{"compound": "calcium carbonate (CaCO3)", "space_group": "No. 2", "method": "r²SCAN", "unit cell volume (10 atoms) [Å³]": 119.9}
{"compound": "cuprite-type silver oxide", "method": "PBE+SOC", "unit cell volume [Å³]": 112.2, "number of formula units Z": 2, "volume per atom [Å³]": 18.70}
{"compound": "GaAl2PSb2", "space_group": "No. 44", "method": "r²SCAN", "unit cell volume (12 atoms) [Å³]": 312.9}
{"compound": "Au2P2S6", "space_group": "No. 166", "method": "r²SCAN", "unit cell volume (hexagonal axes, 90 atoms) [Å³]": 5896, "volume per atom [Å³]": 65.51}
{"compound": "Sr2MnTiO6", "space_group": "P4/mbm", "method": "r²SCAN", "unit cell volume (Z = 2) [Å³]": 228.2}
{"compound": "MgNbVO2F8", "space_group": "Cm", "method": "LDA", "unit cell volume [Å³]": 362.6, "number of formula units Z": 2}
{"compound": "Hg8S5Te3", "space_group": "No. 156", "method": "PET-MAD-S 1.6 (machine-learned potential)", "unit cell volume [Å³]": 470.9, "number of formula units Z": 1, "volume per atom [Å³]": 29.43}
{"compound": "TaVO5", "space_group": "No. 107", "method": "PBE", "unit cell volume [Å³]": 243.2, "number of formula units Z": 2, "volume per atom [Å³]": 17.37}